DFT results

With r²SCAN+rVV10 and r²SCAN, we obtain for tetragonal ZnAg2SiTe4 (I-4, no. 82) a largest longitudinal e of 0.11 C/m², a largest longitudinal d of 2.4 pC/N, a largest shear d of 6.6 pC/N, a size of hydrostatic d of 0.0 pC/N, a largest longitudinal g of 23.8 mV m/N and a largest thickness coupling k2 of 0.1 %.

With r²SCAN with HSE06 band edges, we obtain for a V_O center in tetragonal BiAg3O3 (I41, no. 80) (8b site (0.04, 0.91, 0.66)) (remark: further charges may be stable) a zero phonon line (electron capture at charge +1) of 1.55 eV, a relaxation energy (electron capture at charge +1) of 0.33 eV, a mean phonon energy (electron capture at charge +1) of 37 meV, a classical barrier to nonradiative capture (electron capture at charge +1) of 1.13 eV, an emission peak if radiative (electron capture at charge +1) of 1.22 eV and an emission width at 300 K (electron capture at charge +1) of 0.33 eV.

With PET-MAD-S 1.6+D3(BJ) (machine-learned potential), we obtain for Cs2SnCl5I (I4mm) an elastic constant C44 of 10.14 GPa, a Poisson's ratio (Hill average) of 0.269, a longitudinal speed of sound in a polycrystal of 2.477 km/s, a transverse speed of sound in a polycrystal of 1.393 km/s and an elastic Debye temperature of 143.5 K.

With r²SCAN+rVV10 with HSE06 band edges, we obtain for a V_Te center in orthorhombic Ag2GeTeS2 (Imm2, no. 44) (remark: further charges may be stable) a unpaired electrons (charge 0) of 0.00, a unpaired electrons (charge -1) of 1 and a unpaired electrons (charge -2) of 0.00.

With DFT (r2SCAN), we obtain for monoclinic ZnAu4Mg2 (C2/m, no. 12) a permittivity at 633 nm (ε1) of -19 and a permittivity at 633 nm (ε2) of 12.

With r²SCAN with HSE06 band edges, we obtain for an Y_La center in bixbyite lanthana (Wyckoff 8a (0, 0, 0), at the chemical potential limit that most favors the defect) a formation energy with Fermi level in mid gap of 0.26 eV.

With r²SCAN+rVV10 with HSE06 band edges, we obtain for a Cl_O center in orthorhombic Te2SO7 (Pmn21, no. 31) (Wyckoff 2a (0, 0.71, 0.33), at the chemical potential limit that most favors the defect) (remark: The perfect crystal gains by a distortion that a defect or a carrier set off in another calculation, so it is probably unstable at 0 K, and these numbers are for the undistorted form) a formation energy with Fermi level in mid gap of 1.33 eV.

Calculations on monoclinic ReTl2I2Br4 (C2/m, no. 12) with r²SCAN + spin-orbit coupling yield a magnetic anisotropy constant of 0.19 MJ/m³ and a magnetic anisotropy energy of 0.34 meV per magnetic atom.

Calculations on cubic GaAuZr (F-43m, no. 216) with DFT (r2SCAN) yield a computed band gap of 0.79 eV.

Calculations on MoFe2 (Fd-3m) with DFT (r2SCAN) yield an absorption of a small sphere in water (400 to 700 nm) of 9.5 μm²/μm³ and an absorption of a small sphere in water (700 to 1350 nm) of 3.7 μm²/μm³.

Calculations on ScTaP2 (P4/mmm) with hybrid DFT (HSE06) (remark: without LO-TO splitting) yield a highest zone-center phonon of 410 cm⁻¹.

Calculations on orthorhombic RuSc3 (Cmcm, no. 63) with DFT (r2SCAN) yield an elastic constant (C11) of 94.9 GPa, an elastic constant (C12) of 68.7 GPa, an elastic constant (C13) of 61.3 GPa, an elastic constant (C22) of 95.0 GPa, an elastic constant (C23) of 44.1 GPa and an elastic constant (C33) of 130 GPa.

With DFT (r2SCAN), we obtain for trigonal GaPmTeO6 (P-31c, no. 163) an electron effective mass of 0.50 electron masses.

With r²SCAN+rVV10, we obtain for monoclinic GaY6Te5 (C2/m, no. 12) a mean Bader charge (Y) of 1.65 e, a mean Bader charge (Ga) of -2.35 e and a mean Bader charge (Te) of -1.51 e.

With DFT (r2SCAN), we obtain for monoclinic HfZnMgO4 (Cm, no. 8) a computed band gap of 3.74 eV.

With hybrid DFT (HSE06), we obtain for rhombohedral Fe3SbP6O24 (R3, no. 146) a sizes of the largest moments within atomic spheres (Fe) of 4.09 μB and a sizes of the largest moments within atomic spheres (O) of 0.31 μB.

With EV93, we obtain for trigonal MnLiKCl6 (P312, no. 149) (remark: doubtful) an electron effective mass of 6.75 electron masses.

Calculations on amorphous Ge37Sb14Te39Se10 with r²SCAN+rVV10 (remark: a learned potential made the glass; this method failed its lab check; its conductivities tend to be low) yield a Allen-Feldman thermal conductivity (600 K) of 0.178 W/(m K).

With r²SCAN+rVV10, we obtain for triclinic C20H31N8O11V3Zn2 (P1, no. 1) an electron density of states mass of 8.8 m_e, an effective density of conduction states at 300 K of 6.6e+20 per cm³, a distance to the next conduction band of 0.36 eV, a hole mass of 12 m_e, a hole density of states mass of 9.2 m_e and an effective density of valence states at 300 K of 7e+20 per cm³.

With hybrid DFT (HSE06), we obtain for Po3TeO8 (Ia-3) a volume of 15.0 Å³ per atom.

With r²SCAN with HSE06 band edges, we obtain for a H_i center in cubic perovskite strontium metasilicate (remark: further charges may be stable) a transition level above valence band (+1/-1) of 4.20 eV and a transition level below conduction band (+1/-1) of 0.51 eV.

Calculations on monoclinic Mg2Ag2TeO6 (C2/m, no. 12) with DFT (r2SCAN) yield an elastic constant (C11) of 181 GPa, an elastic constant (C12) of 51.6 GPa, an elastic constant (C13) of 19.9 GPa, an elastic constant (C22) of 183 GPa, an elastic constant (C23) of 33.8 GPa and an elastic constant (C33) of 237 GPa.

With DFT (r2SCAN), we obtain for ErZnAsO (P4/nmm) a distance to the next conduction band of 0.00 eV, a hole mass of 0.39 m_e, a hole density of states mass of 2.8 m_e and an effective density of valence states at 300 K of 1.2e+20 per cm³.

Calculations on Ti6Ir5Pd (C2/m) with DFT (r2SCAN) yield an elastic constant (C44) of 88.1 GPa, an elastic constant (C55) of 88.8 GPa, an elastic constant (C66) of 71.2 GPa, an elastic constant (C15) of -10.9 GPa, an elastic constant (C25) of 19.0 GPa and an elastic constant (C35) of -8.0 GPa.